Calculated properties

compound  space group  method  result
Ho3ScO6  R-3  r²SCAN  conventional cell volume (hexagonal axes) 830.4 Å³; number of formula units Z 6
tetragonal yttrium orthoniobate  I-4m2  PBEsol  conventional cell volume (Z = 2) 174.2 Å³
ZrMoS4  P-6m2  vdW-DF2  volume of the unit cell 132.8 Å³; number of formula units Z 1
tetragonal scandium orthoniobate  P4/nbm  r²SCAN  unit cell volume (Z = 2) 129.1 Å³
HfWO5  Pm  r²SCAN+rVV10  unit-cell volume 93.47 Å³; number of formula units Z 1
triclinic C20H17N3O3  P1  MACE-MPA-0+D3(BJ) (machine-learned potential)  unit-cell volume (Z = 1) 438.6 Å³
alpha-diiron trioxide  -  PBE  cell volume (hexagonal axes) 305.1 Å³; number of formula units Z 6; volume per atom 10.17 Å³
orthorhombic Co5Au  Cmmm  r²SCAN  cell volume (Z = 2) 143.9 Å³; volume per atom 11.99 Å³
rhombohedral Al2Cu3  R-3m  r²SCAN+rVV10  volume of the conventional unit cell (hexagonal axes, Z = 3) 194.7 Å³
MgZn2Se2Te  Cmc21  PET-OMat-S (machine-learned potential)  cell volume V (24 atoms) 640.8 Å³
rhombohedral Ag3Al  R-3m  PET-OMAD-S (machine-learned potential)  unit cell volume (hexagonal axes, Z = 6) 393.0 Å³
h-ZrRuP  P-62m  r²SCAN  cell volume 137.0 Å³; number of formula units Z 3
rhombohedral InAl4As4Sb  R3m  MACE-MPA-0 (machine-learned potential)  unit-cell volume (hexagonal axes) 769.6 Å³; number of formula units Z 3; volume per atom 25.65 Å³
orthorhombic Bi2Se2IBr  Pmn21  PET-OMAD-S (machine-learned potential)  volume of the unit cell 369.3 Å³; number of formula units Z 2
hexagonal Na6CSe  P-6m2  LDA  volume of the conventional unit cell (Z = 1) 169.0 Å³
RhPt2Al4  R-3m  r²SCAN  volume of the conventional unit cell (hexagonal axes) 316.7 Å³; number of atoms in the cell 21; volume per atom 15.08 Å³